compound  case  method  electron effective mass [m₀]
c-boron nitride  +2% isotropic strain within the (001) plane  GLLB-SC  0.40